formula	symmetry	functional	remark	result
orthorhombic Pt5Al	Cmmm, #65	BEEF-vdW	-	cell volume 186.1 Å³; number of formula units Z 2; volume per atom 15.51 Å³
orthorhombic Bi4Te3S3	Pmn21, #31	rVV10	-	cell volume (20 atoms) 650.7 Å³
tetragonal MgNiO2	P4/mmm, #123	DFT-LDA	doubtful	cell volume (Z = 1) 34.61 Å³; volume per atom 8.652 Å³
CsInF3	Fm-3m	r2SCAN meta-GGA	-	cell volume (40 atoms) 828.8 Å³
orthorhombic MgGeAs	Imm2, #44	DFT (PBEsol)	-	cell volume (Z = 4) 285.4 Å³
tetragonal Mo2RhNi	P4/mmm, #123	PET-OMat-S (machine-learned potential)	-	cell volume (4 atoms) 55.81 Å³
trigonal Zr5NbN6	P-3m1, #164	r2SCAN meta-GGA	-	cell volume 142.0 Å³; number of formula units Z 1
NbTa3Si4	Pmmm	DFT (PBEsol)	-	cell volume 123.6 Å³; number of formula units Z 1
tetragonal Y4O4BrCl3	I4mm, #107	DFT (PBE)	-	cell volume (24 atoms) 497.7 Å³; volume per atom 20.74 Å³
tetragonal Ti2Fe2CoIrIn2	P-4m2, #115	r2SCAN meta-GGA	-	cell volume 113.7 Å³; number of atoms in the cell 8; volume per atom 14.21 Å³
triclinic ScNb3C3	P1, #1	r2SCAN meta-GGA	-	cell volume 275.5 Å³; number of atoms in the cell 21
ZrAgIn2	P4/mmm	TM	-	cell volume (4 atoms) 81.19 Å³; volume per atom 20.30 Å³
cubic BiF3	-	r2SCAN meta-GGA	-	cell volume 186.1 Å³; number of atoms in the cell 16
rhombohedral Y3C2	R-3m, #166	SevenNet-0 (machine-learned potential)	-	cell volume (hexagonal axes) 313.1 Å³; number of atoms in the cell 15
rhombohedral AlScIn2N4	R-3m, #166	DFT-LDA	-	cell volume (hexagonal axes) 260.7 Å³; number of atoms in the cell 24
trigonal In3OCl7	P3m1, #156	r2SCAN+rVV10	-	cell volume 261.2 Å³; number of atoms in the cell 11
rhombohedral K4CdP2	R-3m, #166	revPBE+D3(BJ)	-	cell volume (hexagonal axes) 732.7 Å³; number of formula units Z 3
monoclinic CsNaCuP	P21/m, #11	r2SCAN meta-GGA	-	cell volume (8 atoms) 228.8 Å³; volume per atom 28.60 Å³
orthorhombic Mg2SO	Cmmm, #65	SCAN+rVV10	-	cell volume 273.1 Å³; number of atoms in the cell 16; volume per atom 17.07 Å³
tetragonal Pd6PtAl	P4/mmm, #123	r2SCAN meta-GGA	-	cell volume (Z = 1) 118.0 Å³; volume per atom 14.75 Å³
monoclinic VPt3	P21/m, #11	r2SCAN+rVV10	-	cell volume (Z = 4) 231.5 Å³
triclinic BiTcO5	P-1, #2	r2SCAN+rVV10	-	cell volume (28 atoms) 439.3 Å³; volume per atom 15.69 Å³
monoclinic VCr3Mo2Ge2	C2, #5	MACE-MPA-0 (machine-learned potential)	-	cell volume (Z = 2) 216.1 Å³
monoclinic Co2SiB	P21, #4	r2SCAN meta-GGA	-	cell volume 74.64 Å³; number of formula units Z 2; volume per atom 9.330 Å³